Q: What does N12 give for Al2NiCuRh2 (space group Fmm2) (remark: doubtful: it relaxed to a cell whose proportions differ from the given one's by over 8%)?
A: The cell volume is 345.3 Å³ and the number of formula units Z is 4.

Q: What does B1WC give for CdCa2TeO6 (space group R3)?
A: The cell volume (hexagonal axes, 30 atoms) is 389.6 Å³.

Task: estimate the r2SCAN result for NiTi10Sb5 (space group I422).
Answer: cell volume 568.3 Å³ and number of atoms in the cell 32

Q: What does PBE give for CuOsO3 (space group R-3c)?
A: The cell volume (hexagonal axes, 30 atoms) is 319.1 Å³.

Task: estimate the PBEsol result for Al2GaN3 (space group P3m1).
Answer: cell volume 64.66 Å³ and number of atoms in the cell 6

Task: estimate the r2SCAN result for Co12CeB6 (space group R-3m).
Answer: cell volume (hexagonal axes, 57 atoms) 560.3 Å³ and volume per atom 9.830 Å³

Task: estimate the r2SCAN result for TiScP (space group P4/nmm).
Answer: cell volume 99.78 Å³ and number of atoms in the cell 6

Q: What does r2SCAN give for CuPaGe (space group P6_3/mmc)?
A: The cell volume (6 atoms) is 113.5 Å³ and the volume per atom is 18.92 Å³.

Q: What does HSE06 give for pyrochlore holmium titanate?
A: The cell volume is 1011 Å³ and the number of atoms in the cell is 88.

Task: estimate the r²SCANh result for InZnAsTe (space group R3m).
Answer: cell volume (hexagonal axes, 12 atoms) 341.2 Å³ and volume per atom 28.43 Å³

Task: estimate the r2SCAN result for GaPO2S2 (space group P1).
Answer: cell volume 115.4 Å³, number of atoms in the cell 6 and volume per atom 19.23 Å³

Task: estimate the r²SCAN+rVV10 result for C8H8Br2 (space group P2_1/c).
Answer: cell volume 400.3 Å³ and number of atoms in the cell 36